Within r²SCAN + SOC, electrons in SiSeS (Ima2) is found to have a highest power factor over relaxation time (300 K) of 5.3 ×10¹⁰ W/(m K² s), a highest power factor over relaxation time (600 K) of 14 ×10¹⁰ W/(m K² s) and a highest power factor over relaxation time (900 K) of 25 ×10¹⁰ W/(m K² s).

Within r²SCAN+rVV10 and r²SCAN, defect chalcopyrite cadmium selenogallate (I4̄) is found to have a strongest Raman line of 138 cm-1, a strongest Raman line percent of area of 56, a strongest Raman line efficiency of 2700 ×10⁻⁹ per cm per sr, a total Raman efficiency of 4900 ×10⁻⁹ per cm per sr and a mean electronic permittivity of 6.62. Measurements on it find an electronic permittivity of 6.7 (in the basal plane).